DFT results

r2SCAN gives Sc5CdZn4 (P4/mmm, no. 123) a Re(ε) at 633 nm of 0.97 and an absorptive part ε_2 of the complex permittivity for 633 nm light of 17.

r2SCAN gives the Dy5Tl3 (10-11) surface (P6_3/mcm, no. 193) (top layer Dy, then DyTl) a surface relaxation Δz of the outer Dy atoms (relative to the slab center, outward positive) of -0.49 Å.

r2SCAN gives La7Zn3N2 (Cmmm, no. 65) a CIELAB lightness L* of 82, an a* value of -2, a yellowness (b*) of 5 and a metric chroma C*_ab of 6.

r2SCAN predicts that LiGaCr4Se8 (F-43m, no. 216) has a mean atomic spin moment of chromium including its induced spin density of 3 μB.

r2SCAN+rVV10 gives olivine-type Ca2GeS4 (absolute temperature 600 K) a phonon thermal conductivity (κ_ph) of 2.0 W m⁻¹ K⁻¹, an isotopically pure lattice thermal conductivity of 2.0 W m⁻¹ K⁻¹, a κ_lat (grain size 100 nm) of 1.6 W m⁻¹ K⁻¹, a phonon thermal diffusivity of 1.2 mm²/s, an isochoric volumetric heat capacity of 1.61 MJ/(m³ K) and a heat-capacity-weighted anharmonic phonon linewidth as a percentage of frequency of 3.6.

MACE-MPA-0 (machine-learned potential) predicts that Ta2NiIrP2 (P2_1/m, no. 11) (4/4 SL) has a mean atomic volume of 13.8 Å³ per atom.

WC predicts that Mg2Cu4SiGeS6Se2 (Cm, no. 8) (at 15 GPa) has a hole effective mass m_h* harmonically averaged over directions of 0.541 m₀.

r2SCAN gives CrFeCoSi (F-43m, no. 216) (remark: doubtful) a density of states within about 0.2 eV of the Fermi energy of 0.451 states/eV per atom, a Fermi velocity averaged over the Fermi surface of 2.416 10⁵ m/s, a DOS spin polarization near E_F of 90.36 % and a maximum spin magnetic moment on a single atom of 2.873 μB.

r2SCAN predicts that Co3Zn4 (I4/mmm, no. 139) has a shortest Co–Co bond length of 2.36 Å and a first-neighbor distance r(Co–Zn) of 2.55 Å.

r2SCAN gives Ti3Se3S (P6_3/m, no. 176) a formation enthalpy of -1.47 eV atom⁻¹.

r2SCAN predicts that La2NiGe3 (Pmm2, no. 25) has a mean atomic volume of 22.3 Å³ per atom.

r2SCAN+rVV10 gives Ca8AuBi5 (I-4, no. 82) a modulus of rigidity of 20.4 GPa, a modulus of elasticity of 52.0 GPa, a Poisson's coefficient ν of 0.27, a density of 5.99 g/cm^3, a bulk modulus of elasticity of 38.1 GPa and a universal anisotropy index A^U of 0.48.